[rev-vdW-DF2] Zn₂CrS₄ (I-42m, No. 121) (remark: another spin order may be lower): net magnetic moment = 2.00 μB per formula unit
[PBEsol] tetragonal KN3 (I4/mcm): net magnetic moment = 0.00 μB per formula unit
[r2SCAN] LiCa₂CoN₂ (P4₂/mnm, No. 136): net magnetic moment = 2.00 μB per formula unit
[PBEsol] HfZrGe4 (Amm2): net magnetic moment = 0.00 μB per formula unit
[r2SCAN] Ag₆In₂H (Fm-3m, No. 225): net magnetic moment = 0.00 μB per formula unit
[r2SCAN+rVV10] Rb₃Y₂NpTe₆ (C2/m, No. 12): net magnetic moment = 4.00 μB per formula unit
[r2SCAN] Sc₆(CN₂)₃N₄ (R-3m, No. 166): net magnetic moment = 0.00 μB per formula unit
[optPBE-vdW] FePt4Pd4 (I4/mmm): net magnetic moment = 5.56 μB per formula unit
[MS-PBEl] Mn₆GeGa (Amm2, No. 38) (remark: another spin order may be lower): net magnetic moment = 10.91 μB per formula unit
[rev-vdW-DF2] MnS₂ (P6₃mc, No. 186) (remark: other calculations of this phase find no net moment): net magnetic moment = 2.83 μB per formula unit
[r2SCAN+rVV10] PbBi₂O₄ (I4/mmm, No. 139): net magnetic moment = 0.00 μB per formula unit
[r2SCAN+rVV10] TaMo (Cmmm): net magnetic moment = 0.00 μB per formula unit